According to r²SCAN, Sc6SnP2Se3 in C2/m has an interband ε2 (0.5 eV) of 26, an interband ε2 (0.75 eV) of 11, an interband ε2 (1 eV) of 9.9, an interband ε2 (1.25 eV) of 10, an interband ε2 (1.5 eV) of 11 and an interband ε2 (2 eV) of 10.
At the r²SCAN level, MoV12Ge3 in Pmmm, No. 47 shows an interband ε2 (0.5 eV) of 124, an interband ε2 (0.75 eV) of 79, an interband ε2 (1 eV) of 61, an interband ε2 (1.25 eV) of 51, an interband ε2 (1.5 eV) of 42 and an interband ε2 (2 eV) of 28.
At the r²SCAN level, Al2ScLa in P4/mmm, No. 123 shows an interband ε2 (3 eV) of 13 and an interband ε2 (5 eV) of 5.2.
According to r²SCAN, Ga6ZrSc5 in Cmmm, No. 65 has an interband ε2 (0.5 eV) of 32, an interband ε2 (0.75 eV) of 26, an interband ε2 (1 eV) of 26, an interband ε2 (1.25 eV) of 35, an interband ε2 (1.5 eV) of 36 and an interband ε2 (2 eV) of 26.
At the r²SCAN level, Ni4Sr3Ge4 in I-43m, No. 217 shows an interband ε2 (0.5 eV) of 40, an interband ε2 (0.75 eV) of 44, an interband ε2 (1 eV) of 28, an interband ε2 (1.25 eV) of 34, an interband ε2 (1.5 eV) of 24 and an interband ε2 (2 eV) of 16.
According to r²SCAN, In3PdY4 in P4/mmm, No. 123 has an interband ε2 (3 eV) of 11 and an interband ε2 (5 eV) of 8.0.
According to r²SCAN, Y4SeS3 in Pm-3m, No. 221 has an interband ε2 (3 eV) of 1.2 and an interband ε2 (5 eV) of 3.3.
At the r²SCAN level, Rh2Mg4Y in P42/mnm, No. 136 shows an interband ε2 (0.5 eV) of 50, an interband ε2 (0.75 eV) of 45, an interband ε2 (1 eV) of 36, an interband ε2 (1.25 eV) of 31, an interband ε2 (1.5 eV) of 24 and an interband ε2 (2 eV) of 17.